DFT results

Crystal, Space group, Method, Result
Ge2SiZr, No. 156, MACE-MPA-0 (machine-learned potential), volume of the unit cell 290.6 Å³; number of atoms in the cell 12
Mg3Ni20As6, Fm-3m, r2SCAN meta-GGA, conventional cell volume 1459 Å³; number of atoms in the cell 116
manganese (Mn), No. 225, PET-OMat-S (machine-learned potential), volume of the unit cell (4 atoms) 44.71 Å³
C4MoSiW2, No. 156, DFT (PBEsol), cell volume V 190.7 Å³; number of atoms in the cell 16
K2Hg3Sn2S8, Aea2, SCAN, unit cell volume 1684 Å³; number of formula units Z 4
GaNb4S8, No. 216, AM05, cell volume V (52 atoms) 980.2 Å³
YPd6Zn, P4/mmm, r2SCAN meta-GGA, conventional cell volume (8 atoms) 127.2 Å³; volume per atom 15.90 Å³
KMgNaS4Si, No. 23, MACE-MPA-0 (machine-learned potential), unit cell volume 360.4 Å³; number of formula units Z 2
epsilon-tantalum nitride, No. 189, PET-OMat-S (machine-learned potential), unit cell volume (Z = 3) 69.36 Å³
MoPt8V, No. 83, HSEsol, volume of the conventional unit cell 145.0 Å³; number of atoms in the cell 10; volume per atom 14.50 Å³
AlPSi, No. 156, DFT (PBEsol), conventional cell volume 122.6 Å³; number of formula units Z 2
AlMo2N5, No. 194, r2SCAN meta-GGA, cell volume V 189.8 Å³; number of atoms in the cell 16
Nb4InC2, Cmcm, r2SCAN meta-GGA, volume of the conventional unit cell (Z = 4) 417.5 Å³
B2Fe5, No. 65, r2SCAN meta-GGA, volume of the conventional unit cell (Z = 2) 135.8 Å³
thallium manganese chloride (TlMnCl3), No. 62, PET-OMat-S (machine-learned potential), volume of the conventional unit cell 527.6 Å³; number of atoms in the cell 20
CuAu-ordered GaInP2, -, DFT (PBE), unit cell volume 94.16 Å³; number of atoms in the cell 4; volume per atom 23.54 Å³